Simulation summary

According to DFT (r2SCAN), monoclinic Ni5Os2 in C2/c, monoclinic has a density of 13.92 g/cm³, an energy above competing phases of 113 meV/atom, a cohesive energy of 5.53 eV/atom and a states at Fermi level of 0.89 per eV per atom.